crystal, space group, method, result
PbV₅, Cmmm, r²SCAN, unit-cell volume 178.1 Å³; number of atoms in the cell 12
Pt5Ge, C2/m, LDA, unit-cell volume (24 atoms) 354.7 Å³; volume per atom 14.78 Å³
Ir₂NiS₄, Fd3̄m, r2SCAN+rVV10, unit-cell volume 915.6 Å³; number of atoms in the cell 56
Cd4SeTe3, R3m, AM05, unit-cell volume (hexagonal axes) 785.2 Å³; number of atoms in the cell 24
Mg₅S₃Te₂, R3m, PET-OMat-S (machine-learned potential), unit-cell volume (hexagonal axes) 818.0 Å³; number of formula units Z 3
Ta₂Ba₃O₇, I4/mmm, r²SCAN, unit-cell volume 361.2 Å³; number of formula units Z 2
Hg₂Y, P6/mmm, MS2, unit-cell volume 70.29 Å³; number of formula units Z 1
AlNaGe, P4/nmm, r2SCAN+D3, unit-cell volume 123.4 Å³; number of formula units Z 2; volume per atom 20.57 Å³
Bi4InS7, Cm, r2SCAN+rVV10, unit-cell volume 593.3 Å³; number of atoms in the cell 24; volume per atom 24.72 Å³
Pb₄SrSe₂S₃, Immm, PBEsol, unit-cell volume 541.3 Å³; number of formula units Z 2
InYTe₃, Ama2, r²SCAN, unit-cell volume 798.0 Å³; number of atoms in the cell 20; volume per atom 39.90 Å³
Ba2CdO3, C2/c, MACE-MPA-0 (machine-learned potential), unit-cell volume (Z = 8) 976.3 Å³
RbFeZrSe3, P21/m, r2SCAN+rVV10, unit-cell volume 312.0 Å³; number of atoms in the cell 12
AuIn2, Fm-3m, MS2, unit-cell volume 279.1 Å³; number of atoms in the cell 12
LiSb3O4Br2, Amm2, HSE06, unit-cell volume (20 atoms) 351.9 Å³
delafossite ScAgO₂, R3̄m, r²SCAN, unit-cell volume (hexagonal axes) 165.4 Å³; number of atoms in the cell 12; volume per atom 13.78 Å³
Cd2Be3Te5, I-4m2, HSE06, unit-cell volume (Z = 2) 541.3 Å³
Rh₇Ti, Fm3̄m, HSE06, unit-cell volume (Z = 4) 435.3 Å³
Cs4ZrTe3Se, R3c, r2SCAN+rVV10, "unit-cell volume (hexagonal axes, Z = 24) 9884 Å³"
Ni₅Pt₄Co₂Fe₂, Cm, PET-OMat-S (machine-learned potential), unit-cell volume (26 atoms) 328.9 Å³; volume per atom 12.65 Å³
MgSn₄PbSe₆, P2/m, PBEsol, unit-cell volume (12 atoms) 310.5 Å³
CsHS, P2₁/m, TPSS, unit-cell volume 196.2 Å³; number of formula units Z 2
AlIn₂O₄, P2₁/m, r²SCAN, unit-cell volume 358.7 Å³; number of formula units Z 4
MoTiGe₂Si₂, C2, PET-OMAD-S (machine-learned potential), unit-cell volume 171.6 Å³; number of atoms in the cell 12